Simulation summary

We ran r2SCAN meta-GGA on CuNi4Ca2Ge3 (P-4m2) (remark: metallic, and in good metals electrons carry most of the heat) and found that its B/G ratio is 3.17, its longitudinal wave velocity is 4.98 km/s, its shear-wave speed cs is 2.35 km/s, its average sound speed v_avg is 2.64 km/s, its Debye characteristic temperature is 313 K and its amorphous limit of the lattice thermal conductivity is 0.85 W/(m K). We ran r2SCAN meta-GGA on Mg5Ca7Ba (Imm2) (remark: metallic, and in good metals electrons carry most of the heat) and found that its B/G ratio is 2.02, its longitudinal wave velocity is 4.35 km/s, its shear-wave speed cs is 2.37 km/s, its average sound speed v_avg is 2.65 km/s, its Debye characteristic temperature is 239 K and its amorphous limit of the lattice thermal conductivity is 0.46 W/(m K). When Ru2ScSi (Fm-3m) is calculated with r2SCAN meta-GGA (remark: metallic, and in good metals electrons carry most of the heat), the B/G ratio is 2.74, the longitudinal wave velocity is 6.23 km/s, the shear-wave speed cs is 3.09 km/s, the average sound speed v_avg is 3.47 km/s, the Debye characteristic temperature is 428 K and the amorphous limit of the lattice thermal conductivity is 1.2 W/(m K). We ran r2SCAN+rVV10 on C6H4BrCu2N5 (Cc) and found that its B/G ratio is 1.90, its longitudinal wave velocity is 4.50 km/s, its shear-wave speed cs is 2.50 km/s, its average sound speed v_avg is 2.79 km/s, its Debye characteristic temperature is 371 K and its amorphous limit of the lattice thermal conductivity is 1.1 W/(m K). When GaIrCa2 (R3m) is calculated with r2SCAN+rVV10 (remark: metallic, and in good metals electrons carry most of the heat), the B/G ratio is 3.15, the longitudinal wave velocity is 3.11 km/s, the shear-wave speed cs is 1.47 km/s, the average sound speed v_avg is 1.65 km/s, the Debye characteristic temperature is 162 K and the amorphous limit of the lattice thermal conductivity is 0.36 W/(m K). When C18H12O14Y2 (P-1) is calculated with r2SCAN+rVV10, the B/G ratio is 2.55, the longitudinal wave velocity is 4.91 km/s, the shear-wave speed cs is 2.49 km/s, the average sound speed v_avg is 2.79 km/s, the Debye characteristic temperature is 378 K and the amorphous limit of the lattice thermal conductivity is 1.1 W/(m K). When BiAu2La (Fm-3m) is calculated with r2SCAN+rVV10 (remark: metallic, and in good metals electrons carry most of the heat), the B/G ratio is 5.25, the longitudinal wave velocity is 2.93 km/s, the shear-wave speed cs is 1.14 km/s, the average sound speed v_avg is 1.29 km/s, the Debye characteristic temperature is 133 K and the amorphous limit of the lattice thermal conductivity is 0.35 W/(m K). When Zn11MgY (C2/m) is calculated with r2SCAN meta-GGA (remark: metallic, and in good metals electrons carry most of the heat), the B/G ratio is 1.52, the longitudinal wave velocity is 4.85 km/s, the shear-wave speed cs is 2.87 km/s, the average sound speed v_avg is 3.18 km/s, the Debye characteristic temperature is 378 K and the amorphous limit of the lattice thermal conductivity is 0.94 W/(m K). When scheelite-type WSrO4 is calculated with r2SCAN meta-GGA, the B/G ratio is 2.07, the longitudinal wave velocity is 4.37 km/s, the shear-wave speed cs is 2.37 km/s, the average sound speed v_avg is 2.64 km/s, the Debye characteristic temperature is 322 K and the amorphous limit of the lattice thermal conductivity is 0.85 W/(m K). We ran r2SCAN meta-GGA on Zn6RhTi (P-6m2) (remark: metallic, and in good metals electrons carry most of the heat) and found that its B/G ratio is 2.70, its longitudinal wave velocity is 4.88 km/s, its shear-wave speed cs is 2.43 km/s, its average sound speed v_avg is 2.73 km/s, its Debye characteristic temperature is 337 K and its amorphous limit of the lattice thermal conductivity is 0.93 W/(m K). We ran r2SCAN meta-GGA on ZnNi3La2Ge4 (P-4m2) (remark: metallic, and in good metals electrons carry most of the heat) and found that its B/G ratio is 1.91, its longitudinal wave velocity is 4.98 km/s, its shear-wave speed cs is 2.77 km/s, its average sound speed v_avg is 3.08 km/s, its Debye characteristic temperature is 353 K and its amorphous limit of the lattice thermal conductivity is 0.87 W/(m K). We ran r2SCAN+rVV10 on Ag2Ba3S4 (C2/m) and found that its B/G ratio is 2.09, its longitudinal wave velocity is 3.96 km/s, its shear-wave speed cs is 2.14 km/s, its average sound speed v_avg is 2.39 km/s, its Debye characteristic temperature is 240 K and its amorphous limit of the lattice thermal conductivity is 0.52 W/(m K). We ran r2SCAN meta-GGA on Zn5Pt4Ir (P4/mmm) (remark: metallic, and in good metals electrons carry most of the heat) and found that its B/G ratio is 3.02, its longitudinal wave velocity is 4.36 km/s, its shear-wave speed cs is 2.09 km/s, its average sound speed v_avg is 2.35 km/s, its Debye characteristic temperature is 290 K and its amorphous limit of the lattice thermal conductivity is 0.82 W/(m K). When Y3MgAg2 (P4/mmm) is calculated with r2SCAN meta-GGA (remark: metallic, and in good metals electrons carry most of the heat), the B/G ratio is 2.26, the longitudinal wave velocity is 4.02 km/s, the shear-wave speed cs is 2.12 km/s, the average sound speed v_avg is 2.37 km/s, the Debye characteristic temperature is 241 K and the amorphous limit of the lattice thermal conductivity is 0.54 W/(m K). We ran r2SCAN meta-GGA on Zn3Au3Mg (R-3) (remark: metallic, and in good metals electrons carry most of the heat) and found that its B/G ratio is 3.00, its longitudinal wave velocity is 3.65 km/s, its shear-wave speed cs is 1.75 km/s, its average sound speed v_avg is 1.97 km/s, its Debye characteristic temperature is 227 K and its amorphous limit of the lattice thermal conductivity is 0.60 W/(m K). We ran r2SCAN+U on CoMg2F6 (R3) and found that its B/G ratio is 1.87, its longitudinal wave velocity is 5.79 km/s, its shear-wave speed cs is 3.23 km/s, its average sound speed v_avg is 3.60 km/s, its Debye characteristic temperature is 468 K and its amorphous limit of the lattice thermal conductivity is 1.3 W/(m K). We ran r2SCAN meta-GGA on Cu3Pt9B5 (P-62m) (remark: metallic, and in good metals electrons carry most of the heat) and found that its B/G ratio is 5.68, its longitudinal wave velocity is 4.39 km/s, its shear-wave speed cs is 1.66 km/s, its average sound speed v_avg is 1.88 km/s, its Debye characteristic temperature is 242 K and its amorphous limit of the lattice thermal conductivity is 0.80 W/(m K). We ran r2SCAN meta-GGA on Zr4N3S (P63/mmc) (remark: metallic, and in good metals electrons carry most of the heat) and found that its B/G ratio is 1.67, its longitudinal wave velocity is 7.62 km/s, its shear-wave speed cs is 4.40 km/s, its average sound speed v_avg is 4.89 km/s, its Debye characteristic temperature is 612 K and its amorphous limit of the lattice thermal conductivity is 1.6 W/(m K). We ran r2SCAN meta-GGA on SrCa2CuF8 (P-1) and found that its B/G ratio is 2.05, its longitudinal wave velocity is 5.10 km/s, its shear-wave speed cs is 2.77 km/s, its average sound speed v_avg is 3.09 km/s, its Debye characteristic temperature is 383 K and its amorphous limit of the lattice thermal conductivity is 1.0 W/(m K). When ScHSe (P-6m2) is calculated with r2SCAN meta-GGA, the B/G ratio is 1.30, the longitudinal wave velocity is 6.34 km/s, the shear-wave speed cs is 3.91 km/s, the average sound speed v_avg is 4.31 km/s, the Debye characteristic temperature is 534 K and the amorphous limit of the lattice thermal conductivity is 1.4 W/(m K). When LuLaO3 (Pnma) is calculated with r2SCAN meta-GGA, the B/G ratio is 2.07, the longitudinal wave velocity is 5.57 km/s, the shear-wave speed cs is 3.02 km/s, the average sound speed v_avg is 3.37 km/s, the Debye characteristic temperature is 410 K and the amorphous limit of the lattice thermal conductivity is 1.1 W/(m K). We ran r2SCAN meta-GGA on AgPd3Ca2As4 (P-4m2) (remark: metallic, and in good metals electrons carry most of the heat) and found that its B/G ratio is 4.08, its longitudinal wave velocity is 4.27 km/s, its shear-wave speed cs is 1.84 km/s, its average sound speed v_avg is 2.07 km/s, its Debye characteristic temperature is 229 K and its amorphous limit of the lattice thermal conductivity is 0.61 W/(m K). When IrAu2Zn8 (Immm) is calculated with r2SCAN meta-GGA (remark: metallic, and in good metals electrons carry most of the heat), the B/G ratio is 4.43, the longitudinal wave velocity is 3.81 km/s, the shear-wave speed cs is 1.59 km/s, the average sound speed v_avg is 1.79 km/s, the Debye characteristic temperature is 216 K and the amorphous limit of the lattice thermal conductivity is 0.63 W/(m K). When Y10Si3Sb3 (P-62m) is calculated with r2SCAN meta-GGA (remark: metallic, and in good metals electrons carry most of the heat), the B/G ratio is 1.50, the longitudinal wave velocity is 5.10 km/s, the shear-wave speed cs is 3.03 km/s, the average sound speed v_avg is 3.35 km/s, the Debye characteristic temperature is 336 K and the amorphous limit of the lattice thermal conductivity is 0.70 W/(m K).